At the r2SCAN+rVV10 level, C12H15N5O5 [P-1] shows a unit-cell volume of 637.1 Å³ and a number of atoms in the cell of 74. According to DFT-LDA, rhombohedral NaAsF6 has a unit-cell volume (hexagonal axes, 24 atoms) of 266.6 Å³ and a volume per atom of 11.11 Å³. At the DFT (r2SCAN) level, AlHf4Ta2N8 [I4/mmm] shows a unit-cell volume (Z = 2) of 341.7 Å³ and a volume per atom of 11.39 Å³. According to DFT (r2SCAN), Mg3Ta2N5 [C2/m] has a unit-cell volume (Z = 2) of 205.0 Å³ and a volume per atom of 10.25 Å³. According to PET-MAD-S 1.6+D3(BJ) (machine-learned potential), Bi3SbSe3Te3 [Pm] has a unit-cell volume of 312.7 Å³ and a number of atoms in the cell of 10. According to DFT (r2SCAN), VAl4 [P21/m] has a unit-cell volume of 590.8 Å³ and a number of atoms in the cell of 40. According to r2SCAN+U, Cu3TaNbO8 [P1] has a unit-cell volume (Z = 1) of 149.9 Å³. At the DFT (PBE) level, TlCuZrS3 [Cmcm] shows a unit-cell volume (24 atoms) of 530.6 Å³. According to DFT (r2SCAN), Ce2ZrO6 [P-3m1] has a unit-cell volume (9 atoms) of 113.2 Å³. At the DFT (r2SCAN) level, La2Ag3Zn4Ga [P-4m2] shows a unit-cell volume of 207.1 Å³ and a number of formula units Z of 1. At the GFN1-xTB (tight binding) level, wurtzite InP shows a unit-cell volume of 106.8 Å³ and a number of atoms in the cell of 4. According to r2SCAN+D4, C3SeCl [Pma2] has a unit-cell volume of 349.8 Å³, a number of formula units Z of 4 and a volume per atom of 17.49 Å³. At the DFT (r2SCAN) level, Mg3Cd2O5 [R-3m] shows a unit-cell volume (hexagonal axes) of 324.0 Å³ and a number of formula units Z of 3. According to DFT (PBE), SrAuBi [P63/mmc] has a unit-cell volume of 184.6 Å³, a number of formula units Z of 2 and a volume per atom of 30.77 Å³. At the r2SCAN+rVV10 level, Rh4GeSb3 [Pm] shows a unit-cell volume (8 atoms) of 140.5 Å³ and a volume per atom of 17.56 Å³. According to DFT (r2SCAN), LaY2Ta3O12 [C2/c] has a unit-cell volume (72 atoms) of 920.9 Å³. At the DFT (r2SCAN) level, Cd2SeTe [R3m] shows a unit-cell volume (hexagonal axes) of 384.0 Å³ and a number of formula units Z of 3. At the optB88-vdW level, CuInSTe [R3m] shows a unit-cell volume (hexagonal axes, Z = 3) of 324.5 Å³. At the r2SCANh level, Sr27Se20S6 [R-3m] shows a unit-cell volume (hexagonal axes) of 4869 Å³, a number of atoms in the cell of 159 and a volume per atom of 30.62 Å³. According to DFT (PBE), wurtzite InSb [P63mc] has a unit-cell volume of 144.4 Å³ and a number of atoms in the cell of 4. According to RPBE, CsCl-type RbCl has a unit-cell volume of 69.96 Å³, a number of atoms in the cell of 2 and a volume per atom of 34.98 Å³. At the r2SCAN+rVV10 level, BiAsO3 [P21/c] shows a unit-cell volume of 298.8 Å³ and a number of formula units Z of 4. At the DFT (r2SCAN) level, Co3B [Pnma] shows a unit-cell volume of 147.8 Å³ and a number of atoms in the cell of 16. According to DFT (r2SCAN), Mo2RuAl4B2 [Pmmm] has a unit-cell volume of 222.3 Å³, a number of atoms in the cell of 18 and a volume per atom of 12.35 Å³.